Computed values

formula; symmetry; theory; width of hyperbolic range [eV]; mean interband ε2 from 800 to 2500 nm
tetragonal Ta2NbV; P4/mmm; DFT-r2SCAN; 0.00; 54
TiCo3B2; P6/mmm; DFT-r2SCAN; 0.00; 38
tetragonal Ca5Ga; P4/mmm; DFT-r2SCAN; 0.00; 26
tetragonal Sr2Ag2Sn; P4/mbm; DFT-r2SCAN; 0.00; 34
hexagonal Sc3Ag2Zn3; P-62m; DFT-r2SCAN; 0.00; 36
rhombohedral LaMgPd4Al2; R-3m; DFT-r2SCAN; 0.00; 49
trigonal Mg6Ga10Al; P-31m; DFT-r2SCAN; 0.00; 85
Sc2Cu; Pnma; DFT-r2SCAN; 0.00; 32
TiAgB; P-3m1; DFT-r2SCAN; 0.00; 58
orthorhombic Sc6AgAu5; Cmmm; DFT-r2SCAN; 0.00; 22
tetragonal Mg2PtAu; P4/mmm; DFT-r2SCAN; 0.00; 40
tetragonal ordered ScMg0.25Zn0.75; P4/mmm; DFT-r2SCAN; 0.00; 26
monoclinic Ba2AgAuZn; P21/m; DFT-r2SCAN; 0.00; 37
tetragonal MoPt2Zn; P4/mmm; DFT-r2SCAN; 0.00; 58
rhombohedral La8SiP3Cl4; R-3m; r2SCAN+rVV10; 0.00; 14
Ni6ZnB3; Cmc21; DFT-r2SCAN; 0.00; 44
orthorhombic Ti2Rh; Cmcm; DFT-r2SCAN; 0.00; 45
orthorhombic Sc2NiPt2Zn; Ibam; DFT-r2SCAN; 0.00; 49
orthorhombic Ni3Ge2; Pnma; DFT-r2SCAN; 0.00; 43
tetragonal CePu4Co3; P4/mbm; DFT-r2SCAN; 0.00; 60
tetragonal MgPd5In4; P4/mmm; DFT-r2SCAN; 0.00; 11
CaCu3S3; R-3; DFT-r2SCAN; 0.41; 4.3
orthorhombic Sr2PtAuAl4; Amm2; DFT-r2SCAN; 0.00; 26
orthorhombic LaAuZn2; Amm2; DFT-r2SCAN; 0.00; 49